Calculations on Ag6BiAsO8 [R3] with TM yield a volume of the unit cell (hexagonal axes, 48 atoms) of 666.9 Å³.
Calculations on TaNbO5 [Cm] with PBEsol yield a unit cell volume of 193.7 Å³ and a number of formula units Z of 2.
With r²SCAN, we obtain for NiGe2O6 [P42/mnm] a unit cell volume of 163.8 Å³, a number of atoms in the cell of 18 and a volume per atom of 9.100 Å³.
With SevenNet-l3i5 (machine-learned potential), we obtain for W3Ag [Pm-3m] a unit cell volume of 66.12 Å³ and a number of formula units Z of 1.
With PET-OMat-S (machine-learned potential), we obtain for wurtzite InN a unit cell volume (Z = 2) of 64.35 Å³ and a volume per atom of 16.09 Å³.
Calculations on Ce2Co4GeP3 [P-4m2] with r²SCAN yield a cell volume (10 atoms) of 145.5 Å³ and a volume per atom of 14.55 Å³.
Calculations on InAlGa2As2P2 [Pm] with WC yield a unit cell volume of 182.9 Å³ and a number of atoms in the cell of 8.
With MACE-MPA-0 (machine-learned potential), we obtain for HfNb2V3N6 [P312] a unit cell volume of 123.5 Å³ and a number of formula units Z of 1.
Calculations on Li2Tl [Cmcm] with r²SCAN yield a cell volume V of 227.0 Å³ and a number of atoms in the cell of 12.
With r²SCAN, we obtain for NaHf4P5 [I4/m] a volume of the conventional unit cell (20 atoms) of 368.4 Å³.
Calculations on ScY2AlO6 [P-6m2] with r²SCAN yield a unit-cell volume (10 atoms) of 126.6 Å³.
With r2SCAN+rVV10, we obtain for TlPbInBr6 [P-31c] a volume of the unit cell of 643.9 Å³ and a number of atoms in the cell of 18.